Calculated properties

We ran r2SCAN meta-GGA on ZrReOs [Cmcm, no. 63] and found that its unit-cell volume (Z = 8) is 408.7 Å³ and its volume per atom is 17.03 Å³.
When Re3P [I-4, no. 82] is calculated with r2SCAN meta-GGA, the unit cell volume (32 atoms) is 443.5 Å³ and the volume per atom is 13.86 Å³.
When Nb2Te [C2/m, no. 12] is calculated with r2SCAN+D4, the conventional cell volume is 495.8 Å³, the number of formula units Z is 8 and the volume per atom is 20.66 Å³.
We ran r2SCAN meta-GGA on Pd3AuIn5Sn3 [Cm, no. 8] and found that its volume of the unit cell is 540.9 Å³ and its number of formula units Z is 2.